{"compound": "LaScO3 (001) (Pnma)/Ag (110) (Fm-3m)", "method": "r2SCAN+rVV10", "remark": "this method missed its lab check", "out-of-plane high-frequency dielectric constant of the film": 4.73}